Simulation summary

Q: What does r²SCAN give for SnSi23 [Pm-3n]?
A: The ħω_p is 1.88 eV, the r.m.s. Fermi speed is 3.71 ×10⁵ m/s and the ρ·λ is 55.8 ×10⁻¹⁶ Ω m².

Task: estimate the r2SCAN+rVV10 result for CsNbN2 [I-42d].
Answer: ΔEf -1.1 eV/atom

Task: estimate the RPA@r2SCAN result for BaSn [P4/mmm, #123].
Answer: total energy with respect to the P63/mmc structure -91.91 meV atom⁻¹

Q: What does r²SCAN give for BaAg2S2 [P-3m1, #164]?
A: The Ag RMS displacement per axis at 0 K is 0.054 Å, the Ba RMS displacement per axis at 0 K is 0.039 Å and the S RMS displacement per axis at 0 K is 0.054 Å.

Q: What does r2SCAN shifted to the HSE06 gap give for Pr5Ta2O12 [C2/m, #12] (remark: 4f levels left out)?
A: The calculated energy difference ΔE (absorption onset minus band gap) is 0.02 eV, the direct absorption onset at α = 10 μm⁻¹ is 1.69 eV, the direct-transition absorption coefficient α(589 nm) is 0.00 per μm and the theoretical maximum power conversion efficiency of a 0.5 μm thick solar cell from direct absorption is 16.0 %.

Q: What does r²SCAN give for RuSbAs [Pmn21, #31] (300 K)?
A: The a-axis lattice thermal conductivity of a single 100 nm grain is 17 W/mK, the lattice thermal conductivity along the b axis within a single 100 nm grain is 12 W/mK and the lattice thermal conductivity along the c axis within a single 100 nm grain is 13 W/mK.

Experiment gives CdO (Fm-3m) an optical gap of 2.3 eV (undoped).
Q: What does r2SCAN + spin-orbit coupling give for CdO [P63/mmc, #194]?
A: The band gap Eg including spin-orbit coupling (r2SCAN) is 0.17 eV.

Task: estimate the r2SCAN+rVV10 result for CsAuPuSe3 [Cmcm, #63].
Answer: hull distance 0.0 meV atom⁻¹, cohesive energy 4.03 eV/atom, mass density 7.60 g/cm^3 and DFT+SOC formation energy -1.301 eV/atom